Computed values

| Crystal | Symmetry | Functional | Result |
|---|---|---|---|
| SrK3F5 | Cmcm | r²SCAN | volume of the unit cell (Z = 4) 697.0 Å³ |
| GeWO4 | C2/m | r²SCAN | unit cell volume 245.3 Å³; number of formula units Z 4; volume per atom 10.22 Å³ |
| Ru2USi2 | I4/mmm | r²SCAN | unit cell volume 165.7 Å³; number of formula units Z 2 |
| Nb3O | R-3c | r²SCAN | cell volume V (hexagonal axes) 357.4 Å³; number of formula units Z 6 |